DFT results

Task: estimate the DFT-r2SCAN result for LiZr2N3 (space group Immm).
Answer: Fröhlich polaron coupling constant α_e of conduction-band electrons 0.81, electron Fröhlich polaron binding energy E_pol 65.0 meV, hole Fröhlich coupling constant α 1.01, E_b of the large hole polaron 80.1 meV and average energy of the polar LO modes 79 meV

Q: What does r2SCAN+rVV10 give for SnGa4TeSe3 (space group Pnma)?
A: The Fröhlich polaron coupling constant α_e of conduction-band electrons is 0.50, the electron Fröhlich polaron binding energy E_pol is 12.9 meV, the hole Fröhlich coupling constant α is 0.46, the E_b of the large hole polaron is 11.8 meV and the average energy of the polar LO modes is 26 meV.